Calculated properties

Crystal & Symmetry & Case & Method & Remark & Surface energy [J/m²] \\
\hline
SrRhBi & Pnma & (001) surface & r²SCAN & perhaps lowered by a distortion & 0.77 \\
Cd3Se2S & Cc & (010) surface & r²SCAN+rVV10 & - & 0.52 \\
ScInSe2 & R-3m & (0001) face & r²SCAN+rVV10 & - & 0.24 \\
LaNiP & P63/mmc & (10-10) surface, ending in Ni (out of NiP) over P (out of NiP) and 2 La & r²SCAN & - & 1.37 \\
Rh2CoGa & Fm-3m & (331) face & r²SCAN & - & 2.08 \\
NdNiB & P4/nmm & (001) face, non-spin-polarized & r²SCAN & - & 0.67 \\
Fe2NiB & I-4 & (141) face & r²SCAN & - & 2.62 \\
Ca3BN3 & P4/mmm & (210) surface, ending in half a plane of Ca2N over CaBN2 & r²SCAN & - & 0.95 \\
Ni2Se & P4/nmm & (110) surface, no spin & r²SCAN & perhaps lowered by a distortion & 0.63 \\
Tm3Os & Pnma & (001) surface, ending in 2 Tm over Tm & r²SCAN & - & 1.40 \\
Ba2HfTaO6 & Fm-3m & (100) face & r²SCAN+rVV10 & - & 1.45 \\
NdPaC2 & R-3m & (10-17) face & r²SCAN & - & 1.26 \\
WPtNi & I4mm & (110) face, 5.8 Å thick film & r²SCAN & - & 2.80 \\
MoPtNi2 & I-4m2 & (100) face, 3.6 Å thick film & EAM (force field) & - & 2.22 \\
Mg2Ni3Si & R-3m & (11-20) face, non-spin-polarized & r²SCAN & - & 2.00 \\
LiErHg2 & Fm-3m & (111) face & r²SCAN & - & 0.91 \\
AgMo6S8 Chevrel phase & - & (01-12) face, S termination above S and Mo & r²SCAN & - & 0.66 \\
BaIrO2 & Cmcm & (001) face, a half-occupied layer of Ir termination above BaO2 & r²SCAN & - & 1.19 \\
Pd3Au3Zn2Al4 & P4/mmm & (201) face & r²SCAN & - & 1.06 \\
ZrNb6 & R-3 & (10-10) surface & r²SCAN & - & 2.05 \\
In20Sn3N24 & P31m & (21-30) surface & r²SCAN & - & 1.42 \\
chalcopyrite-type ZGP & - & (211) face & r²SCAN & - & 0.97 \\
IrRh4 & R-3m & (10-11) face, 6.9 Å thick film & PBEsol & - & 2.91 \\
Ni2Pd3 & C2/c & (13-1) surface & r²SCAN & - & 1.72 \\
ZrCuGa & Pnma & (100) surface, 9.7 Å film & PBEsol & - & 2.18 \\
B1 yttrium monotelluride & - & (111) face, a half-occupied layer of Y termination above Te & r²SCAN+rVV10 & - & 1.11 \\
Ag4Al5 & P-1 & (100) surface, 8.1 Å film & MACE-MPA-0 (machine-learned potential) & - & 0.83 \\
Ti5Sb3 & Pnma & (111) surface & r²SCAN+rVV10 & - & 1.40 \\
Li3Ti3V5Co8Si8 & R3m & (11-20) face, non-spin-polarized & r²SCAN & - & 2.49 \\
Sr2Ta2O7 & Cmcm & (010) surface, ending in Sr over 2 O & r²SCAN & - & 0.59 \\
kesterite Ag2ZnSnTe4 & - & (114) face & r²SCAN+rVV10 & perhaps lowered by a distortion & 0.45 \\
Pb3Bi2Te6 & P3112 & (11-23) surface & r²SCAN+rVV10 & - & 0.38 \\